beryllium telluride (BeTe) (P4<sub>2</sub>/mnm, #136), +1% strain applied along the [110] axis
functional: r²SCAN+D4
volume: 23.6 Å³ per atom

Ba8Rh3F (R-3m)
functional: r²SCAN+rVV10
mean Bader charge (Ba): 0.79 e
mean Bader charge (Rh): -1.75 e
mean Bader charge (F): -0.91 e

hafnium zirconate (HfZrO<sub>4</sub>) (P-1, #2)
functional: r²SCAN
shear modulus: 97.5 GPa
Young's modulus: 251 GPa
Poisson ratio: 0.29
density: 7.92 g/cm³
hydrostatic bulk modulus: 186 GPa
universal anisotropy index: 0.65

Sc<sub>2</sub>ZrO (scandium zirconium oxide) (Cmmm, #65)
functional: r²SCAN
reflectance (450 nm): 47 %
reflectance (550 nm): 49 %
reflectance (633 nm): 50 %
reflectance (650 nm): 51 %

Pt<sub>8</sub>Zn<sub>2</sub>Sb (platinum zinc antimonide) (C2/m, #12)
functional: r²SCAN
width of hyperbolic range: 0.00 eV
mean interband ε2 from 800 to 2500 nm: 49

LaGeBO5 (P31)
functional: r²SCAN
electrons per atom (filled shells, La 5d): 1.0
band centre from the valence band top (filled shells, La 5d): -2.69 eV
electrons per atom (filled shells, La 4f): 0.2
band centre from the valence band top (filled shells, La 4f): -1.79 eV
electrons per atom (filled shells, Ge 4s): 0.6
band centre from the valence band top (filled shells, Ge 4s): -7.12 eV

Rb3Mn2I8 (R-3m)
functional: HSE06
theoretical gap of one spin: 4.37 eV

ScZrRuCu intermetallic (P4mm, #99)
functional: r²SCAN
plasma frequency: 4.81 eV
rms Fermi velocity: 4.72 ×10⁵ m/s
resistivity times mean free path: 10.5 ×10⁻¹⁶ Ω m²
lowest plasma frequency: 4.62 eV
highest plasma frequency: 5.18 eV
resistivity times mean free path along best axis: 9.36 ×10⁻¹⁶ Ω m²